Simulation summary

NbB2 (niobium diboride) (R-3m) / DFT (PBEsol) / entropy (298.15 K): 45.00 J/(mol K) [lab value: NbB2 (P6/mmm): standard entropy = 37.7 J/(mol K) (298 K)]
WIr (P4/mmm) / PET-OMAD-S (machine-learned potential) / entropy (298.15 K): 72.62 J/(mol K)